DFT results

Task: estimate the r²SCAN result for BiF6GaK2 (space group P2/m, monoclinic).
Answer: unit cell volume 373.6 Å³, number of atoms in the cell 20 and volume per atom 18.68 Å³

Task: estimate the r²SCAN result for NiScSi2 (space group Cmcm, orthorhombic).
Answer: cell volume V (16 atoms) 235.5 Å³ and volume per atom 14.72 Å³

Q: What does BEEF-vdW give for Pt3V (space group Pm-3m, cubic)?
A: The unit cell volume (Z = 1) is 60.98 Å³.

Task: estimate the r²SCAN result for MoPt2W (space group Pmmm, orthorhombic).
Answer: unit cell volume 61.05 Å³, number of formula units Z 1 and volume per atom 15.26 Å³